Computed values

rhombohedral SnGeTe₂ (R3̄m) / PBE / conventional cell volume (hexagonal axes): 356.8 Å³ / number of formula units Z: 3
hcp Pt / PBE / conventional cell volume (2 atoms): 31.45 Å³
orthorhombic Ni₃IrSi₈ (Cmmm) / SevenNet-0 (machine-learned potential) / conventional cell volume: 333.9 Å³ / number of formula units Z: 2
trigonal MoHfCN (P3m1) / MACE-MPA-0 (machine-learned potential) (remark: doubtful: it relaxed to a cell whose proportions differ from the given one's by over 8%) / conventional cell volume: 43.81 Å³ / number of atoms in the cell: 4
tetragonal Co₄Cu₃Si (I4/mmm) / LDA / conventional cell volume (Z = 2): 165.7 Å³
tetragonal CuLiSrO₂ (P4̄m2) / r2SCAN / conventional cell volume (20 atoms): 283.9 Å³
monoclinic ordered Cd₀.₅Zn₀.₅I₂ (Pm) / r2SCAN+rVV10 / conventional cell volume: 428.9 Å³ / number of atoms in the cell: 12
CsScSnF6 (P3) / r2SCAN / conventional cell volume: 178.9 Å³ / number of formula units Z: 1
Zr2CN (P4/mmm) / PBEsol / conventional cell volume: 49.10 Å³ / number of formula units Z: 1 / volume per atom: 12.28 Å³
monoclinic BaNaCsBr₄ (P2₁/m) / r2SCAN+rVV10 / conventional cell volume: 532.0 Å³ / number of atoms in the cell: 14
SrCa2NAs (P4/mmm) / WC / conventional cell volume: 113.1 Å³ / number of formula units Z: 1
Pb2O3 (P21/c) / r2SCAN+rVV10 / conventional cell volume: 306.7 Å³ / number of atoms in the cell: 20